DFT results

Within r²SCAN, monoclinic La2AgC2 (C2/c, no. 15) is found to have a plasma frequency of 2.39 eV, an rms Fermi velocity ⟨v_F²⟩^(1/2) of 2.97 ×10⁵ m/s, a λ × ρ_0 of 27.2 ×10⁻¹⁶ Ω m², a smallest principal plasma frequency of 1.76 eV, a plasma frequency along the direction where it is highest of 2.80 eV and a product of bulk resistivity and mean free path (ρ_0λ) along the optimal axis of 19.5 ×10⁻¹⁶ Ω m².
Within LDA, Rh5Ge2Si (Pbam) is found to have a density of states within about 0.4 eV of the Fermi energy of 0.517 states/eV per atom.
tetragonal MnGa4Al(110) surface (I4/mcm, no. 140) was studied in r²SCAN, where its N2 adsorption energy ΔE_ads in the molecular state from r2SCAN equals -0.20 eV.
La6Pt13Al4 (Im-3m) was studied in r²SCAN, where its plasma frequency equals 2.06 eV, its rms Fermi velocity ⟨v_F²⟩^(1/2) equals 2.95 ×10⁵ m/s and its λ × ρ_0 equals 37.3 ×10⁻¹⁶ Ω m².
V_Zn in tetragonal MgZnSe2 (I-42d, no. 122) was studied in HSE06 (remark: further charges may be stable), where its ε(2+/0) − E_v equals 0.58 eV, its E_c − ε(2+/0) equals 2.48 eV, its ε(0/-) − E_v equals 1.13 eV, its E_c − ε(0/-) equals 1.93 eV, its ε(-/2-) − E_v equals 1.18 eV and its E_c − ε(-/2-) equals 1.88 eV.
rhombohedral Rb6(AsF6)F6 (R-3, no. 148) was studied in r²SCAN, where its As quadrupolar coupling magnitude equals 1.48 MHz and its highest NQR transition frequency for As equals 0.739 MHz.
C17H14CuN5S (P-1) was studied in r2SCAN+rVV10, where its elastic modulus c24 equals -0.3 GPa, its elastic modulus c25 equals 0.2 GPa, its elastic modulus c26 equals 1.4 GPa, its elastic modulus c34 equals -1.6 GPa, its elastic modulus c35 equals -5.0 GPa and its elastic modulus c36 equals 1.9 GPa.
Within r²SCAN, orthorhombic Ti2Nb5Ru (Pbam, no. 55) is found to have an occupation n_3d per Ti atom of 2.8, an occupied Ti 3d band center relative to the Fermi level of -1.52 eV, an occupation n_4d per Nb atom of 4.3, an occupied Nb 4d band center relative to the Fermi level of -1.81 eV, an occupation n_4d per Ru atom of 7.3 and an occupied Ru 4d band center relative to the Fermi level of -2.68 eV.